Ti5Ir4Zn (space group P4/mmm, #123) | r²SCAN | N(EF) 0.98 per eV per atom
Th4PSe4 (space group C2/m) | r²SCAN+rVV10 | calculated band gap with SOC 0.00 eV
HfCoPt2 (space group I4/mmm, #139) | r²SCAN | μ_0M_s 0.34 T | spin polarisation P(EF) -10 %
BaSeBr (space group Immm, #71), -1.5% uniaxial strain along [010] | GGA-PBEsol | low-frequency dielectric constant 7.4
La2ScHfAs4 (space group P2/m, #10) | r²SCAN | abs. cross section per particle volume (small sphere in water, 400–700 nm) 11 μm²/μm³ | abs. cross section per particle volume (small sphere in water, 700–1350 nm) 4.8 μm²/μm³
θ-Al2O3, interstitial carbon diffusion, 2- charge state | RPA+ on r²SCAN's orbitals (remark: this method missed its lab check) | E_mig for diffusion along [0 1 0] 1.25 eV
ordered NbSe0.5S1.5 (space group P3m1, #156) | r²SCAN+rVV10 | reflectance at a wavelength of 450 nm 37 % | reflectance at a wavelength of 550 nm 31 % | reflectance at a wavelength of 633 nm 31 % | reflectance at a wavelength of 650 nm 31 %
ZrVCo4 (space group F-43m, #216) | r²SCAN + SOC | mL(Zr) with spins along the a direction -0.010 μB | mL(V) with spins along the a direction -0.014 μB | mL(Co) with spins along the a direction 0.073 μB
C28H26N4O10S2 (space group P-1, #2) | HSE | calculated band gap Eg 2.63 eV
BaAgAuF6 (space group C2, #5) | r²SCAN (remark: without LO-TO splitting) | highest-frequency Γ mode without LO–TO splitting 600 1/cm
Bi2Zn3S6 (space group I-43m, #217) | r²SCAN+rVV10 | ΔHf -0.66 eV/atom
BaAu2P4 (space group Fddd, #70), Sn_P, 1 in 16 | r²SCAN+rVV10 | energy of substitution 1.23 eV